DFT results

We ran DFT-r2SCAN on Sc2Ni6B (space group Fm-3m) and found that its cell volume is 423.6 Å³ and its number of formula units Z is 4.